Calculated properties

a-Si0.45B0.32Al0.23Ox was studied in r²SCAN+rVV10 (remark: a learned potential made the glass; the cells have voids), where its dielectric constant (electronic part) equals 2.20 and its static dielectric constant κ equals 4.22.